Simulation summary

r2SCAN run on RhSn4 [Ccce] finished: average QTAIM atomic volume of Rh = 20.1 Å³, average QTAIM atomic volume of Sn = 24.0 Å³
r2SCAN+rVV10 run on C11H4O3S2 [P2_1] finished: average QTAIM atomic volume of C = 9.4 Å³, average QTAIM atomic volume of H = 6.2 Å³, average QTAIM atomic volume of O = 17.8 Å³, average QTAIM atomic volume of S = 22.3 Å³
r2SCAN run on K3Er2TmO6 [C2/m] finished: average QTAIM atomic volume of K = 18.1 Å³, average QTAIM atomic volume of Er = 12.9 Å³, average QTAIM atomic volume of Tm = 12.6 Å³, average QTAIM atomic volume of O = 15.5 Å³
r2SCAN run on Y2MgSn9 [P4/mmm] finished: average QTAIM atomic volume of Y = 17.2 Å³, average QTAIM atomic volume of Mg = 8.6 Å³, average QTAIM atomic volume of Sn = 29.6 Å³
r2SCAN run on LaMg5Ni2 [Immm] finished: average QTAIM atomic volume of La = 25.8 Å³, average QTAIM atomic volume of Mg = 10.7 Å³, average QTAIM atomic volume of Ni = 43.1 Å³
r2SCAN run on Ni4IrCu [C2/m] finished: average QTAIM atomic volume of Ni = 10.4 Å³, average QTAIM atomic volume of Ir = 16.2 Å³, average QTAIM atomic volume of Cu = 10.4 Å³
r2SCAN run on Y3Co8Sn4 [P6_3mc] finished: average QTAIM atomic volume of Y = 16.0 Å³, average QTAIM atomic volume of Co = 14.5 Å³, average QTAIM atomic volume of Sn = 23.2 Å³
r2SCAN+U run on Cs2Co3ScF12 [P-1] finished: average QTAIM atomic volume of Cs = 38.7 Å³, average QTAIM atomic volume of Co = 8.4 Å³, average QTAIM atomic volume of Sc = 8.0 Å³, average QTAIM atomic volume of F = 14.9 Å³